Hf3ZrRh2 (space group P4mm), Ti substituting for Hf (next to 5 Hf, 4 Rh and 4 Zr), 1 in 12 / MACE-MPA-0 (machine-learned potential) / substitution energy 0.25 eV
Nb3Ni (space group Pm-3n), Cu substituting for Ni, 1 in 8 / DFT-HSE06 / substitution energy 0.58 eV
trigonal discandium carbide (space group P-3m1), Sc-site Au, 1 in 18 / DFT-PBEsol / substitution energy 1.12 eV
A15 Nb3Pt (space group Pm-3n), Nb-site Ru, 1 in 24 / DFT-r2SCAN / substitution energy 0.02 eV
tetragonal NbPt9Zn2 (space group P4/mmm), Zn-site Li, 1 in 4 / N12 / substitution energy 0.35 eV
hexagonal HfPtAl (space group P-62c), Pt-site Au (9-fold site), 1 in 12 / PET-OMat-S (machine-learned potential) / substitution energy 1.53 eV
monoclinic CdZn4SeTe4 (space group Cm), Cd-site Sb, 1 in 5 / DFT-PBEsol / substitution energy 2.43 eV
4H-niobium(IV) selenide, Nb-site Al (site 3 of 3), 1 in 12 / rVV10 / substitution energy 2.09 eV
monoclinic Ti2Ru4PtAl3 (space group Cm), Al-site Ga (next to 3 Al, 8 Ru and 3 Ti), 1 in 9 / DFT-r2SCAN / substitution energy 0.70 eV
Cu3AsS4 (space group P-43m), V substituting for As, 1 in 4 / PET-OMAD-S (machine-learned potential) / substitution energy -2.33 eV
orthorhombic Ti3Nb3Al10 (space group Cmmm), Nb-site Ta (next to 12 Al), 1 in 6 / DFT-HSE06 / substitution energy 0.49 eV
tetragonal Ag3Cu4 (space group I4/mmm), Ag-site Cd (12-fold site), 1 in 15 / MACE-MPA-0 (machine-learned potential) / substitution energy -0.20 eV
monoclinic Ge7C (space group Pm), Ge-site Ga (site 3 of 7), 1 in 28 / SOGGA (remark: doubtful: it includes the strain energy of another functional's geometry) / substitution energy -0.02 eV
tetragonal SrMg6Ga2 (space group P4/mmm), Mg-site In (site 1 of 3), 1 in 24 / PBEsol+D3(BJ) (remark: doubtful: it includes the strain energy of another functional's geometry) / substitution energy -0.52 eV
rhombohedral Mg5ZnO6 (space group R32), Zn-site Cd, 1 in 4 / MACE-MPA-0 (machine-learned potential) / substitution energy 1.25 eV
Cd2Zn3Te5 (space group R3m), Se substituting for Te (site 4 of 5), 1 in 20 / DFT-HSE06 (remark: doubtful: it includes the strain energy of another functional's geometry) / substitution energy -0.23 eV